{"formula": "Cd₂HgSeTe₂", "sg": "P3m1, no. 156", "xc": "PBEsol", "unit cell volume (Z = 1) [Å³]": 194.1}
{"formula": "KLi₂SbSe₄", "sg": "I4̄2m, no. 121", "xc": "r2SCAN", "volume of the conventional unit cell (Z = 2) [Å³]": 439.6}
{"formula": "WMoSe2S2", "sg": "P-6m2", "xc": "HSE06+D3", "conventional cell volume [Å³]": 106.5, "number of atoms in the cell": 6}
{"formula": "cubic BTO", "xc": "PBEsol", "unit cell volume [Å³]": 62.56, "number of atoms in the cell": 5, "volume per atom [Å³]": 12.51}
{"formula": "ZrBe₂H", "sg": "P6̄m2, no. 187", "xc": "r2SCAN", "volume of the unit cell (Z = 1) [Å³]": 41.00, "volume per atom [Å³]": 10.25}
{"formula": "GaPaO₄", "sg": "P2/c, no. 13", "xc": "r2SCAN", "cell volume V [Å³]": 140.6, "number of formula units Z": 2}
{"formula": "MgHgSc₂S₄Cl₂", "sg": "C2/m, no. 12", "xc": "HSEsol", "unit cell volume (20 atoms) [Å³]": 510.2, "volume per atom [Å³]": 25.51}
{"formula": "In₂Ga₄N₃As₃", "sg": "P3m1, no. 156", "xc": "PET-OMat-S (machine-learned potential)", "conventional cell volume [Å³]": 213.3, "number of formula units Z": 1}
{"formula": "Li3Mn4O7", "sg": "R3", "xc": "r²SCAN+U", "unit cell volume (hexagonal axes, Z = 3) [Å³]": 387.2, "volume per atom [Å³]": 9.220}
{"formula": "KBaFe3CoAs4", "sg": "Ccc2", "xc": "r2SCAN", "unit cell volume [Å³]": 843.2, "number of formula units Z": 4}
{"formula": "PtCuAuIn", "sg": "I4̄m2, no. 119", "xc": "r2SCAN", "volume of the conventional unit cell (Z = 2) [Å³]": 128.4}
{"formula": "Hf₄GePN₂", "sg": "P6̄m2, no. 187", "xc": "PET-MAD-S 1.6 (machine-learned potential)", "conventional cell volume [Å³]": 119.5, "number of atoms in the cell": 8}
{"formula": "Zn2BiSbN4", "sg": "Pmn21", "xc": "HSE06", "unit cell volume (16 atoms) [Å³]": 233.0, "volume per atom [Å³]": 14.57}
{"formula": "NaTm(SeO₄)₂", "sg": "P1̄, no. 2", "xc": "r2SCAN", "cell volume [Å³]": 311.8, "number of atoms in the cell": 24}
{"formula": "Zr₂Te₄SeS", "sg": "Pm, no. 6", "xc": "LDA", "volume of the conventional unit cell [Å³]": 201.6, "number of atoms in the cell": 8, "volume per atom [Å³]": 25.20}
{"formula": "AsIO₆", "sg": "R3, no. 146", "xc": "r²SCAN+rVV10", "conventional cell volume (hexagonal axes, 24 atoms) [Å³]": 300.5}
{"formula": "KNaPdS₂", "sg": "Cmc2₁, no. 36", "xc": "HSE06", "conventional cell volume [Å³]": 450.1, "number of atoms in the cell": 20}
{"formula": "KGaH₂", "sg": "Pnma, no. 62", "xc": "r2SCAN", "unit cell volume (Z = 4) [Å³]": 285.0}
{"formula": "TaSi", "sg": "Cmcm, no. 63", "xc": "PBEsol", "volume of the conventional unit cell (8 atoms) [Å³]": 120.0, "volume per atom [Å³]": 15.00}
{"formula": "Pb2SnS3", "sg": "Pmmn", "xc": "PET-OMat-S (machine-learned potential)", "unit cell volume (Z = 2) [Å³]": 319.0}
{"formula": "silicon dioxide (SiO₂)", "sg": "P1, no. 1", "xc": "non-SCC DFTB (tight binding)", "volume of the conventional unit cell (12 atoms) [Å³]": 194.5}
{"formula": "Cs2AgRhF6", "sg": "Fm-3m", "xc": "BLYP", "cell volume [Å³]": 761.4, "number of formula units Z": 4, "volume per atom [Å³]": 19.03}
{"formula": "Sn₇Ge₃PbSi", "sg": "P3m1, no. 156", "xc": "PET-MAD-S 1.6 (machine-learned potential)", "cell volume V (Z = 1) [Å³]": 376.8, "volume per atom [Å³]": 31.40}
{"formula": "titanium diselenide (TiSe₂)", "sg": "P4₂/mnm, no. 136", "xc": "PBEsol", "volume of the unit cell (Z = 2) [Å³]": 131.1}
{"formula": "C15 ScAl₂", "sg": "Fd3̄m, no. 227", "xc": "PBE", "unit cell volume (Z = 8) [Å³]": 436.8}
{"formula": "Cs₂TlTaSe₄", "sg": "I4̄2m, no. 121", "xc": "PBEsol", "unit-cell volume [Å³]": 572.3, "number of atoms in the cell": 16}
{"formula": "HfSSe", "sg": "P2₁/m, no. 11", "xc": "r²SCAN+D3(BJ)", "remark": "doubtful", "cell volume V [Å³]": 142.9, "number of atoms in the cell": 6}
{"formula": "AgAl3", "sg": "R-3m", "xc": "MACE-MPA-0 (machine-learned potential)", "unit cell volume (hexagonal axes, Z = 3) [Å³]": 200.2, "volume per atom [Å³]": 16.68}
{"formula": "hcp yttrium", "xc": "PBE", "unit cell volume [Å³]": 65.92, "number of atoms in the cell": 2}
{"formula": "Fe₁₂Ge₃As₂", "sg": "R32, no. 155", "xc": "r2SCAN", "volume of the unit cell (hexagonal axes, Z = 3) [Å³]": 663.0}
{"formula": "Mo₂SiSe₂S₄", "sg": "Pc, no. 7", "xc": "optB86b-vdW", "conventional cell volume [Å³]": 425.0, "number of atoms in the cell": 18, "volume per atom [Å³]": 23.61}
{"formula": "Fe2PtNi2", "sg": "I4mm", "xc": "PET-OMat-S (machine-learned potential)", "cell volume V [Å³]": 123.0, "number of formula units Z": 2}